DFT results

compound; symmetry; functional; remark; result
CaScCu2Pb2; P-3m1; DFT-r2SCAN; -; "unit cell volume 133.4 Å³; number of atoms in the cell 6"
Mg10Mn3O16; C2/m; r²SCANh; -; "cell volume V 575.4 Å³; number of atoms in the cell 58"
Nb2VN3; Cm; DFT-PBE; -; volume of the unit cell (12 atoms) 122.8 Å³
RbAu2PTe4; I222; rev-vdW-DF2; doubtful: it relaxed to a cell whose proportions differ from the given one's by over 8%; "unit cell volume 546.0 Å³; number of atoms in the cell 16"